formula; method; remark; threshold shift [V]; added thickness [Å]; energy per cation from its crystalline oxide [eV]
amorphous SiO2/largely crystalline HfO2 with an oxide layer of 75% V and 25% Sr; r²SCAN; a learned potential made the glass; -0.378; 3.383; -0.703
amorphous SiO2–HfO2 dielectric stack incorporating a layer of Ga–Dy–O with cation fractions of 75% Ga and 25% Dy; r²SCAN; a learned potential made the glass; -0.059; 2.17; 0.183